First-principles data

1. WRuAl2 (I4/mmm, #139): PBEsol+DMFT γ 7.428 mJ/(mol K²)
2. TaNi2Al3 (P4/mmm, #123): PBEsol+DMFT γ 5.124 mJ/(mol K²)
3. Ti2ZnAl (P4/mmm, #123): PBEsol+DMFT γ 11.832 mJ/(mol K²)
4. Pd2TeSe6 (P-31m, #162): PBEsol+DMFT γ 11.700 mJ/(mol K²)
5. Ru2Ni3Al3Si2 (Amm2, #38), +1% biaxial strain in the (001) plane: PBEsol+DMFT γ 6.76 mJ/(mol K²)
6. PtNi2, (001)-oriented slab, about 11 Å thick: PBEsol+DMFT γ 34.86 mJ/(mol K²)
7. Co2Nb3Ge4 (C2/m, #12), on the lattice of Co2Hf3Ge4: PBEsol+DMFT γ 36.756 mJ/(mol K²)
8. CoCrP2 (P2_1/m, #11): PBEsol+DMFT γ 7.080 mJ/(mol K²)